{"compound": "Hf2NbZn", "space_group": "P4/mmm, #123", "method": "r2SCAN", "remark": "elastically unstable", "C11 [GPa]": 125, "C12 [GPa]": 154, "C13 [GPa]": 97.5, "C33 [GPa]": 129, "C44 [GPa]": 66.3, "C66 [GPa]": 61.7}
{"compound": "CdIn2GeN4", "space_group": "I-42m, #121", "method": "PET-OMat-S (machine-learned potential)", "G_H [GPa]": 54.11, "VRH-averaged elastic modulus E [GPa]": 142.3, "elastic stiffness constant C11 [GPa]": 181.9, "elastic stiffness constant C12 [GPa]": 98.05, "elastic stiffness constant C13 [GPa]": 111.2, "elastic stiffness constant C33 [GPa]": 152.2}
{"compound": "Ag2Cu3", "space_group": "R-3m, #166", "method": "EAM (force field)", "G_H [GPa]": 32.43, "VRH-averaged elastic modulus E [GPa]": 88.73, "elastic stiffness constant C11 [GPa]": 186.0, "elastic stiffness constant C12 [GPa]": 106.3, "elastic stiffness constant C13 [GPa]": 76.15, "elastic stiffness constant C33 [GPa]": 139.6}
{"compound": "a-Si0.7Hf0.3O2–single-layer WSe2 interface", "method": "r2SCAN with hybrid band edges", "remark": "a learned potential made the glass; this method failed its lab check", "electron tunneling barrier [eV]": 1.979, "hole tunneling barrier [eV]": 4.705}
{"compound": "manganese metasilicate", "space_group": "Pbcn, #60", "method": "r2SCAN+U", "electric field gradient V_zz at Si [×10²¹ V/m²]": -3.23, "electric field gradient asymmetry η at the silicon nucleus": 0.44}
{"compound": "Ti3FeCo2", "space_group": "P-3m1, #164", "method": "r2SCAN", "average volume per atom [Å3/atom]": 13.3}
{"compound": "FrScPo2", "space_group": "P63/mmc", "method": "HSE06", "calculated E_g (direct) [eV]": 1.44, "calculated band gap with SOC [eV]": 0.46, "calculated lowest direct energy gap with spin–orbit effects [eV]": 0.55}
{"compound": "BaCaGa3", "space_group": "Cmcm, #63", "method": "r2SCAN", "λ at the reflectance dip [nm]": 490, "reflectivity at the dip wavelength [%]": 38}
{"compound": "silver aluminum sulfide", "space_group": "R-3m, #166", "system": "holes", "method": "HSE06+SOC", "maximum power factor per unit relaxation time (PF/τ) at room temperature [×10¹⁰ W/(m K² s)]": 25, "maximum power factor per unit relaxation time (PF/τ) at 600 K [×10¹⁰ W/(m K² s)]": 55, "maximum power factor per unit relaxation time (PF/τ) at 900 K [×10¹⁰ W/(m K² s)]": 91}
{"compound": "Sr3InTi2O9", "space_group": "P-3m1, #164", "method": "r2SCAN", "mean Bader basin volume V_Bader of Sr [Å³]": 16.4, "mean Bader basin volume V_Bader of In [Å³]": 10.5, "mean Bader basin volume V_Bader of Ti [Å³]": 6.6, "mean Bader basin volume V_Bader of O [Å³]": 13.3}
{"compound": "amorphous Si0.84Ba0.06B0.05La0.05O1.328N0.375", "method": "r2SCAN+rVV10", "remark": "a learned potential made the glass; this method failed its lab check; its conductivities tend to be low", "Allen-Feldman thermal conductivity at 100 K [W/m-K]": 0.368, "Allen-Feldman thermal conductivity at 150 K [W/m-K]": 0.527, "Allen-Feldman thermal conductivity at 200 K [W/m-K]": 0.643, "Allen-Feldman thermal conductivity at 250 K [W/m-K]": 0.728, "Allen-Feldman thermal conductivity at 400 K [W/m-K]": 0.884, "Allen-Feldman thermal conductivity at 500 K [W/m-K]": 0.941}
{"compound": "WOF3", "space_group": "P212121, #19", "method": "HSE06", "high-frequency dielectric constant ε_∞": 3.83, "index of refraction (n)": 1.96, "optical anisotropy Δn": 0.478, "below-gap reflectance": 0.105, "electronic dipole polarizability [Å³ per formula unit]": 7.57}
{"compound": "Mg2Si(111) on CaF2(111)", "method": "r2SCAN+rVV10 with HSE06 band edges", "E_v(Mg2Si) - E_v(CaF2) [eV]": 7.47, "E_c(Mg2Si) - E_c(CaF2) [eV]": -1.49}
{"compound": "ZrHf2Mo", "space_group": "P4/mmm, #123", "system": "keeping the ZrTi2Mo lattice", "method": "r2SCAN", "mean nearest-neighbour (NN) spacing [Å]": 2.811, "mean bond length between the Hf site and its 13 nearest neighbours [Å]": 2.996}
{"compound": "LiHgI", "space_group": "Cmcm", "method": "r2SCAN+rVV10", "E(VB) − E(VB−1) [eV]": 1.19}
{"compound": "SrZrO3/PbZrO3 on PbZrO3(001)", "method": "a dielectric-dependent hybrid+SOC", "E_v(SrZrO3) - E_v(PbZrO3) [eV]": -1.264, "calculated band gap E_g of SrZrO3 [eV]": 5.914, "calculated band gap E_g of PbZrO3 [eV]": 3.495}
{"compound": "hafnon (hafnium silicate)", "system": "oxygen–hafnium divacancy (V_O–V_Hf)", "method": "HSE06", "remark": "v_Hf–v_O(-4) may not be converged; shallow levels aren't counted", "most negative thermodynamically stable charge state [e]": -4}
{"compound": "YZr4N4(001) surface", "space_group": "I4/m, #87", "method": "r2SCAN", "γ_surf [J m-2]": 1.52}
{"compound": "La2Sc3In4", "space_group": "P21/c, #14", "method": "r2SCAN", "C46 [GPa]": -9.3}
{"compound": "MgBeSn2P4", "space_group": "I-4", "system": "at 300 K", "method": "r2SCAN", "κ_ph ∥ a [W/m-K]": 21, "b-axis lattice thermal conductivity [W/m-K]": 21, "κ_L,c [W/m-K]": 20}
{"compound": "Y2CoPtB", "space_group": "P4/mmm, #123", "method": "BLYP", "density of states within about 0.2 eV of the Fermi energy [states/eV per atom]": 0.656}
{"compound": "lead bromide iodide", "space_group": "Pnma, #62", "system": "Tl dopant on a Pb site (Tl_Pb)", "method": "r2SCAN+rVV10 with HSE06 band edges", "emission linewidth at room temperature for electron capture by the 0 charge state [eV]": 0.48}
{"compound": "Hf2MoZn", "space_group": "P4/mmm", "method": "r2SCAN", "reflectance at a wavelength of 450 nm [%]": 52, "reflectance at a wavelength of 550 nm [%]": 48, "reflectance at a wavelength of 633 nm [%]": 50, "reflectance at a wavelength of 650 nm [%]": 51}
{"compound": "Rb2Pt(IO3)6", "space_group": "R-3, #148", "method": "r2SCAN", "K_0 [GPa]": 28}
{"compound": "HfZr2Zn2", "space_group": "P4/mbm, #127", "method": "r2SCAN", "K_0 [GPa]": 111}
{"compound": "luzonite-type InGa3P4", "space_group": "P-43m, #215", "method": "r2SCAN", "temperature coefficient of the band gap at room temperature [meV/K]": -0.36, "zero-point motion correction to the bandgap [meV]": -78, "E_g(300 K) − E_g(static lattice) [meV]": -146, "band gap shift ΔE_g at room temperature relative to 0 K [meV]": -68, "average electronic contribution to the dielectric constant": 9.50}
{"compound": "CaLaIr2Ga", "space_group": "Imm2, #44", "method": "r2SCAN", "Fermi-level DOS projected onto Ca 3d orbitals (per eV per Ca atom)": 0.17, "Fermi-level DOS projected onto La 5d orbitals (per eV per La atom)": 0.65, "Fermi-level DOS projected onto La 4f orbitals (per eV per La atom)": 0.085, "Fermi-level DOS projected onto Ir 5d orbitals (per eV per Ir atom)": 0.44, "Fermi-level DOS projected onto Ga 4s orbitals (per eV per Ga atom)": 0.051, "Fermi-level DOS projected onto Ga 4p orbitals (per eV per Ga atom)": 0.54}
{"compound": "Ba2SeTe", "space_group": "R-3m, #166", "method": "optB88-vdW", "calculated band gap [eV]": 1.63}
{"compound": "Tb3Cu3Sb4", "space_group": "I-43d, #220", "system": "T/K = 600", "method": "r2SCAN", "third- to second-order force ratio F_3/F_2 in percent at classical thermal displacements": 25, "four-phonon percentage of the total scattering rate of heat-carrying phonons": 8, "coherence contribution to lattice thermal conductivity in percent": 17}
{"compound": "AlTa3(PO4)6", "space_group": "R3, #146", "method": "HSE06", "calculated band gap [eV]": 5.36}
{"compound": "MgSi", "space_group": "Cmcm", "method": "r2SCAN", "remark": "elastically unstable", "C11 [GPa]": 86.6, "C12 [GPa]": 56.6, "C13 [GPa]": 28.0, "C22 [GPa]": 111, "C23 [GPa]": 33.5, "C33 [GPa]": 167}
{"compound": "WRh2Cu", "space_group": "I4/mmm", "method": "BEEF-vdW", "softest optical mode frequency at q = 0 (negative if unstable) [cm⁻¹]": 128.8}